Computed values

At the isotropic Eliashberg theory in PBEsol, with spin-orbit coupling level, hexagonal Ti2InN [P6_3/mmc, No. 194] shows a superconducting critical temperature Tc (isotropic Migdal–Eliashberg, SOC included) of 0.5 K.